First-principles data

r2SCAN meta-GGA run on CdBe2Se3 (Fdd2), (132) surface finished: surface formation energy = 0.42 J m-2
r²SCAN+rVV10 run on C6H3F3 (C2/c, monoclinic) finished: E above hull = 338 meV/atom, cohesive energy (E_coh) = 5.16 eV/atom, D_calc = 1.74 g cm⁻³
r2SCAN meta-GGA run on MgIn2Ge (P4/mmm) finished: absorption cross section per unit volume of a small sphere in water from 400 to 700 nm = 6.4 μm²/μm³, absorption cross section per unit volume of a small sphere in water from 700 to 1350 nm = 1.4 μm²/μm³
r²SCAN+SOC run on Y6Zn4GaSn (C2/m, monoclinic) (remark: doubtful: it includes the strain energy of another functional's geometry) finished: heat of formation = -0.53 eV/atom
r2SCAN meta-GGA run on Co2NiPt8 (C2/m, monoclinic) finished: Co 3d PDOS at EF (states/eV/Co atom) = 1.09, Ni 3d PDOS at EF (states/eV/Ni atom) = 1.17, Pt 5d PDOS at EF (states/eV/Pt atom) = 0.73
rev-vdW-DF2 run on LaH2Br (R-3m) finished: theoretical minimum direct band gap = 2.795 eV
r²SCAN+rVV10 run on Y6P2Te3Se (C2/m, monoclinic) finished: ε′(633 nm) = 2.4, optical dielectric constant (imaginary part, 633 nm) = 5.3
HSE06 hybrid DFT run on Ag2HgF4 (Imma, orthorhombic) finished: theoretical energy gap = 1.81 eV
HSE06+BSE run on M-type LuTaO4 (remark: doubtful) finished: Eb (lowest direct exciton) = 0.814 eV, n_BSE(589 nm) = 2.194
r2SCAN meta-GGA run on chalcopyrite-type ZnSnP2, (1 0 2)-oriented surface finished: surface formation energy = 0.87 J m-2
HSE06 + spin-orbit coupling run on In(NH3)(NH2)F2 (P21/c, monoclinic), electrons finished: highest power factor normalised by the relaxation time at room temperature = 2.8 ×10¹⁰ W/(m K² s), highest power factor normalised by the relaxation time at 600 K = 7.8 ×10¹⁰ W/(m K² s), highest power factor normalised by the relaxation time at 900 K = 14 ×10¹⁰ W/(m K² s)
DFT (PBEsol) run on Hf3NbPdIn (Pm, monoclinic) (remark: doubtful: the cell and its end members may not have kept one structure) finished: mixing enthalpy with respect to Cmmm Nb4PdIn and Cmmm Hf4PdIn = 35.92 meV/atom
r²SCAN+U run on LiMnCrF6 (P-31c) finished: E above hull = 62 meV/atom, D_calc = 3.64 g cm⁻³; vs experiment: LiMnCrF6 (trigonal, P321): density = 3.64 g/cm³ (pycnometry)
r²SCAN + spin-orbit coupling run on Cd2Sn2Sb3As (C2, monoclinic) (remark: The undoped crystal's own electrons and holes change the coefficient by 10 μV/K or more up to 10¹⁹ per cm³ at 300 K, up to 10¹⁹ at 600 K and up to 10²⁰ at 900 K, and the second set's often at heavier doping and lower temperature too. Those values, of which some even have their sign reversed, hang on the gap, and on giving electrons and holes the same relaxation time. r2SCAN usually makes a gap too narrow. HSE06 gives these bands a gap of 0.04 eV) finished: thermoelectric power of the undoped crystal along its least conducting principal axis at room temperature = -78 μV K⁻¹, thermoelectric power of the undoped crystal along its least conducting principal axis at 600 K = -81 μV K⁻¹, thermoelectric power of the undoped crystal along its least conducting principal axis at 900 K = -96 μV K⁻¹
DFT (PBEsol) run on CsK11Ga12H12 (P1, triclinic), distant pair finished: energy of the pair relative to the two isolated defects = -0.006 eV
r²SCAN + spin-orbit coupling run on α-AgSbS2 (C2/c, monoclinic) finished: thermoelectric power of the undoped crystal along its least conducting principal axis at 900 K = 323 μV K⁻¹
r2SCAN meta-GGA run on Nb2Ni (I4/mcm, tetragonal) finished: density of states within about 0.4 eV of the Fermi energy = 0.995 states/eV per atom, highest zone-center phonon frequency of the computed cell = 317.5 cm⁻¹
MACE-MPA-0 (machine-learned potential) run on MgZnS2 (I-42d, tetragonal), pressurized to 3 GPa finished: volume = 20.7 Å³ per atom
r2SCAN meta-GGA run on TaNi4Al5 (P4/mmm, tetragonal), +0.5% (001) biaxial strain finished: theoretical energy gap = 0.00 eV
DFT-LDA run on Ta6GaSi (Pm-3, cubic) finished: volume = 16.3 Å³ per atom
r2SCAN meta-GGA run on Zr5TaGe4 (P4/m) finished: Zr 4d PDOS at EF (states/eV/Zr atom) = 0.82, Ta 5d PDOS at EF (states/eV/Ta atom) = 0.92, Ge 4s PDOS at EF (states/eV/Ge atom) = 0.006, Ge 4p PDOS at EF (states/eV/Ge atom) = 0.091
r²SCAN+rVV10 and r²SCAN run on HfGeS4 (Cmc21) finished: effective longitudinal optical phonon frequency = 35 meV
HSE06+D3 run on C4H6Cl10Ge4 (P-1, triclinic) finished: theoretical energy gap = 5.36 eV
r²SCAN+rVV10 run on film of face-centered cubic Al(100) on tetragonal BaTiO3(100) (remark: this method failed a lab check: work of separation) finished: interfacial work of separation = 1.84 J m-2
r²SCAN+rVV10 shifted to the HSE06 gap run on Cs2RbSrBr5 (Immm) finished: lowest photon energy with direct absorption coefficient α_dir ≥ 1 μm⁻¹ = 5.17 eV, theoretical absorption onset energy minus bandgap = 0.34 eV, lowest photon energy with direct absorption coefficient α_dir ≥ 10 μm⁻¹ = 6.34 eV, coefficient of direct absorption for 589 nm light = 0.00 per μm, ideal solar conversion efficiency of a 0.5 micron thick PV cell without phonon-assisted absorption = 0.0 %
PET-OMat-S (machine-learned potential) run on Sr2CaIn3Bi6 (C2/m) finished: wavenumber of the lowest-lying optical phonon at the Brillouin zone centre (negative if imaginary) = 17.77 cm⁻¹
r²SCAN+rVV10 run on Sr-terminated SrZrO3(010)/TiN(001) interface (remark: this method failed a lab check: a work of adhesion's change between two substrates) finished: interfacial work of separation = 0.960 J m-2, interfacial work of adhesion (bounded above by 2γ of the metal) = 0.963 J m-2, contact angle θ = 117 °
r2SCAN meta-GGA run on Pd3Bi2Se2 (I213) finished: n(Pd 4d) per atom summed over filled states = 9.2, centre of gravity of the occupied Pd 4d states with respect to the Fermi energy = -3.33 eV, n(Bi 6s) per atom summed over filled states = 1.9, centre of gravity of the occupied Bi 6s states with respect to the Fermi energy = -11.16 eV, n(Bi 6p) per atom summed over filled states = 2.9, centre of gravity of the occupied Bi 6p states with respect to the Fermi energy = -3.36 eV
r2SCAN meta-GGA run on La3Pd4Ge4 (Immm, orthorhombic) finished: temperature coefficient of resistivity at room temperature = 0.34 % per K, 77 K resistivity = 17 μΩ·cm, resistivity of a 8 nm nanowire along the most favorable of the three axes at room temperature = 74 μΩ·cm, current-weighted carrier mean free path ℓ (300 K) = 2.6 nm, Drude relaxation time at room temperature = 5.0 fs, electronic part of the thermal conductivity at room temperature derived from the electrical resistivity via the W–F law = 8.8 W m⁻¹ K⁻¹
r2SCAN meta-GGA run on NiPdCuAl (F-43m, cubic) finished: mean Bader atomic volume of nickel = 13.9 Å³, mean Bader atomic volume of palladium = 18.8 Å³, mean Bader atomic volume of copper = 11.1 Å³, mean Bader atomic volume of aluminum = 6.2 Å³
HSE12 run on Zn3In (Cmcm), (001) surface, 8.4 Å film (remark: doubtful: it includes the strain energy of another functional's geometry) finished: surface formation energy = 0.58 J m-2
r2SCAN meta-GGA run on YScRuPt (P4mm, tetragonal) finished: absorption cross section per unit volume of a small sphere in water from 400 to 700 nm = 20 μm²/μm³, absorption cross section per unit volume of a small sphere in water from 700 to 1350 nm = 4.4 μm²/μm³